r2SCAN predicts that monoclinic sodium scandium neptunium sulfide (Na2Sc2NpS6) (C2/m, monoclinic) has a m*_DOS (electrons) of 6.1 mₑ, a conduction-band effective DOS at 300 K of 3.8e+20 per cm³, an energy separation to the next conduction band of the same spin of 0.03 eV, a hole effective mass mh* of 9.1 mₑ, a valence band DOS mass of 9.6 mₑ and an effective density of states for holes at T = 300 K of 7.5e+20 per cm³.

r2SCAN+rVV10 predicts that rhombohedral sodium titanium telluride (NaTi4Te8) (R-3m, rhombohedral) has a mass density of 5.35 g/cc, an energy relative to competing phases of 17 meV atom⁻¹, a cohesive energy Ec of 4.00 eV atom⁻¹ and a DOS at the Fermi level of 0.44 per eV per atom.

the RPA on formation and cohesion (on r2SCAN's orbitals) predicts that monoclinic calcium aluminum oxide (CaAl2O4) (P21, monoclinic) has a RPA formation energy of -3.38 eV atom⁻¹ and an E_coh (RPA) of 5.92 eV atom⁻¹. Measurements on CaAl2O4 (orthorhombic) find a formation enthalpy of -2326 kJ/mol.

r2SCAN predicts that herderite (CaBe(PO4)F) has a r²SCAN bandgap excluding SOC of 6.93 eV.

r2SCAN gives the random-alloy phase of (AlxRh1−x)2O3 (x = 0.75) (R-3c, rhombohedral) a cell volume per atom of 9.1 Å³/atom.

r2SCAN predicts that Ca2Pt6GeAs (Pmmn) has a magnitude of CQ(Ge) of 35.9 MHz, a highest Ge NQR frequency of 5.98 MHz, a main component Vzz of the EFG tensor at As of -2.72 ×10²¹ V/m², an arsenic electric field gradient (EFG) asymmetry parameter of 0.19, a magnitude of CQ(As) of 20.4 MHz and a highest As NQR frequency of 10.3 MHz.

r2SCAN+rVV10 gives the (2-1-13) surface of Sn8TeS7 (R3) (remark: perhaps lowered by a distortion) a γ_surf of 0.38 J/m^2.

r2SCAN predicts that tetragonal barium nickel iridium germanide (BaNiIrGe2) (I-4m2, tetragonal) has a R(450 nm) of 37 %, a R(550 nm) of 45 %, a R(633 nm) of 58 % and a R(650 nm) of 59 %.

r2SCAN+U+rVV10 predicts that orthorhombic CdMnGeO4(1 0 0) surface (Pnma, orthorhombic) has a VBM depth below vacuum of 4.54 eV.

r2SCAN gives the 193Ir Mössbauer parameters of tetragonal lanthanum iridium palladium germanide (La2Ir3PdGe4) (P-4m2, tetragonal) an average isomer shift relative to Ir metal of 0.39 mm/s.

PBEsol predicts that rhombohedral indium tungsten nitride (InWN3) (R3c, rhombohedral) (in the unit cell of YWN3) has a calculated E_gap of 1.16 eV.

r2SCAN+rVV10 predicts that tetragonal Si3CGe2 (I-4m2, tetragonal) (under uniaxial strain of -1.2% in the [110] direction) has a N(E) within ~0.2 eV of EF of 0.045 states/eV per atom, an E(ε) − E(0) of 1.166 meV atom⁻¹ and a uniaxial tensile stress (negative in compression) of -1.802 GPa.